Computed values

## C2 Ni1 Sc1 [Amm2, orthorhombic]
TM results
unit-cell volume (Z = 2): 83.69 Å³